Simulation summary

r2SCAN+D4 run on NO2I in P4bm finished: magnetic moment per formula unit = 0.00 μB
DFT (LDA) run on Mg2ZnNiF8 in P-1 (remark: another spin order may be lower) finished: magnetic moment per formula unit = 2.00 μB